Computed values

La2Mg4PdPt (Amm2, #38); r²SCAN; elastic constant (C11) 80.2 GPa; elastic constant (C12) 55.0 GPa; elastic constant (C13) 34.0 GPa; elastic constant (C22) 83.9 GPa; elastic constant (C23) 46.8 GPa; elastic constant (C33) 108 GPa
O4SnZr (Cmmm, #65); r²SCAN; volume 12.5 Å³/atom
NaTlIn2I4 (P2/m); r2SCAN+rVV10; mean Bader charge (Na) 0.87 e; mean Bader charge (Tl) 0.56 e; mean Bader charge (In) 0.64 e; mean Bader charge (I) -0.68 e
Li7O8RbSi2 (C2/m, #12); r²SCAN (remark: has imaginary modes; without LO-TO splitting); highest zone-center phonon 944 cm-1
LiTe2Y (R-3m, #166); r²SCAN; shear modulus 21 GPa; Young's modulus 51 GPa
CuFeSe4 (P2/m, #10); r²SCAN; magnetic moment 0.49 μB/atom
CdClLiSe (R3m, #160); PET-OMAD-S (machine-learned potential); lowest optical phonon at the zone centre (negative if imaginary) 45.96 cm⁻¹; mean lattice thermal conductivity at 300 K 2.686 W/(m K); lattice thermal conductivity across the c axis at 300 K 3.012 W/(m K); lattice thermal conductivity along the c axis at 300 K 2.034 W/(m K); mean lattice thermal conductivity at 300 K with a single isotope of each element 2.715 W/(m K)
Y3RuIn2 (Cmmm); r²SCAN; electrons per atom (filled shells, In 5p) 2.3; band centre from the Fermi level (filled shells, In 5p) -2.15 eV
C12H13CdNO6S2 (P21); r2SCAN+rVV10; elastic constant (C46) -1.9 GPa
Sr2CeO4 (distrontium cerium oxide) (Pbam, #55); r²SCAN; field gradient Vzz (Sr) -4.83 ×10²¹ V/m²; field gradient's asymmetry (Sr) 0.56; quadrupole coupling size (Sr) 35.6 MHz; highest NQR line (Sr) 5.78 MHz; field gradient Vzz (Ce) 21.3 ×10²¹ V/m²; field gradient's asymmetry (Ce) 0.11
K2Li2ThO4 (C2/m); MVS; calculated smallest direct gap 4.109 eV
SnBr4 (P21/c); a fit to the RPA's screening (on r2SCAN's bands); inverse range of the screening 1.16 Å⁻¹
GeHf (Cmcm, #63); r²SCAN; lowest optical phonon at the zone centre (negative if imaginary) 80.07 cm⁻¹
RbMgSbS3 (P21/m); HSE; calculated band gap 2.39 eV
Ag5Mg6Rh (Immm, #71); r²SCAN; elastic constant (C44) 54.8 GPa; elastic constant (C55) 12.2 GPa; elastic constant (C66) 55.2 GPa
Na2RaSn (Pmmn, #59); r²SCAN; interband ε2 (0.5 eV) 1.4; interband ε2 (0.75 eV) 3.7; interband ε2 (1 eV) 11; interband ε2 (1.25 eV) 14; interband ε2 (1.5 eV) 21; interband ε2 (2 eV) 17